Calculated properties

| crystal | symmetry | method | result |
|---|---|---|---|
| HfPd₆Ge | Cmmm | r²SCAN | stiffness coefficient c44 74.8 GPa; stiffness coefficient c55 100 GPa; stiffness coefficient c66 87.7 GPa |
| Ga₂VBr₂Cl₆ | P3̄ | HSE06 | calculated electronic band gap of a single layer 4.15 eV |
| Ti₇TaN₈ (100) surface | Fm3̄m | r²SCAN | CO adsorption energy using the regularized-restored SCAN (r²SCAN) functional -1.246 eV |
| Sc₅OsZn₄ | P4/mmm | the bands' velocities (r2SCAN, with PBEsol's spin-orbit correction) | ω_p (r2SCAN + SOC correction, if any) 4.32 eV |